RbTlSnF6 (space group P3m1) by PET-OMAD-S (machine-learned potential) -> unit cell volume (Z = 1) 151.7 Å³
vacancy-ordered double perovskite Cs2PdBr6 by vdW-DF-cx -> unit cell volume 1171 Å³, number of formula units Z 4
B4TeSe3 (space group Pm) by HSE06+D3 -> unit cell volume (8 atoms) 133.3 Å³
Co6BPb2 (space group Fm-3m) by MACE-MPA-0 (machine-learned potential) -> unit cell volume 463.6 Å³, number of formula units Z 4
SrPdRuGe2 (space group F222) by DFT (r2SCAN) -> unit cell volume (Z = 4) 387.5 Å³
half-Heusler HfCoSb (space group F-43m) by DFT (r2SCAN) -> unit cell volume (Z = 4) 219.1 Å³, volume per atom 18.26 Å³
YFe2 (space group Fd-3m) by vdW-DF2 (remark: doubtful) -> unit cell volume (24 atoms) 413.0 Å³
Sc5Ni4Cu (space group P4/mmm) by DFT (r2SCAN) -> unit cell volume (Z = 1) 158.5 Å³, volume per atom 15.85 Å³
SnSi2Ge3 (space group P3m1) by r²SCAN+rVV10 -> unit cell volume (Z = 1) 141.4 Å³, volume per atom 23.56 Å³
Rb3RhO4 (space group I4/mmm) by DFT (r2SCAN) -> unit cell volume 313.9 Å³, number of formula units Z 2, volume per atom 19.62 Å³
K2BeGeS4 (space group C2) by DFT (r2SCAN) -> unit cell volume (16 atoms) 404.0 Å³, volume per atom 25.25 Å³
CrWB4 (space group P6/mmm) by DFT (r2SCAN) (remark: doubtful) -> unit cell volume (12 atoms) 100.1 Å³
TiV2O7 (space group C2) by DFT (r2SCAN) -> unit cell volume (40 atoms) 743.2 Å³
Ru2CuAl3 (space group Cmmm) by PET-OMAD-S (machine-learned potential) -> unit cell volume 155.6 Å³, number of formula units Z 2, volume per atom 12.97 Å³
Ta5Nb (space group Cmmm) by HSE12s -> unit cell volume 217.0 Å³, number of formula units Z 2, volume per atom 18.08 Å³
CdI2-type HfSe2 by optB88-vdW -> unit cell volume (3 atoms) 77.21 Å³